Within DFT (r2SCAN), ZnIrTeO6 (space group P-31c) is found to have an average second-order on-site IFC of Zn atoms of 78 N/m, an average second-order on-site IFC of Ir atoms of 690 N/m, an average second-order on-site IFC of Te atoms of 569 N/m and an average second-order on-site IFC of O atoms of 228 N/m.